Computed values

Y2Pt4AuGa3 in P-4m2 by DFT (r2SCAN) -> bare Drude plasma energy 4.20 eV, lowest of the three principal unscreened plasma energies 3.83 eV, energy of the lowest-lying plasmon 13.41 eV, −ε1/ε2 at 633 nm 0.55, αs (opaque sample) 38 %, T_lum (film thickness 10 nm) 38 %